Formula & Symmetry & Functional & Result \\
\hline
Cs$_2$KMnF$_6$ & Fm$\bar{3}$m, cubic & B3LYP & unit cell volume (40 atoms) 778.0 Å³; volume per atom 19.45 Å³ \\
Ti$_2$Sn$_3$O$_{10}$ & Cmmm, orthorhombic & DFT-r2SCAN & unit-cell volume (60 atoms) 685.2 Å³; volume per atom 11.42 Å³ \\
Pb2 S1 Se1 Sn2 Te2 & Pm & DFT-r2SCAN & unit cell volume 244.4 Å³; number of atoms in the cell 8 \\
NaBiSn2O6 & P4mm & SevenNet-0 (machine-learned potential) & volume of the conventional unit cell (Z = 1) 140.0 Å³ \\
GeO2 & C2/c & CHGNet 0.3.0+D3(BJ) (machine-learned potential) & unit-cell volume (Z = 8) 354.8 Å³ \\
LaRu2P2 & I4/mmm & LAK & unit cell volume (10 atoms) 184.0 Å³ \\
Na$_4$BN$_2$Cl & P4/mmm, tetragonal & DFT-PBEsol & volume of the conventional unit cell 206.5 Å³; number of atoms in the cell 8 \\
BaMgBiF & P4/nmm, tetragonal & DFT-r2SCAN & unit cell volume (Z = 2) 214.6 Å³; volume per atom 26.82 Å³ \\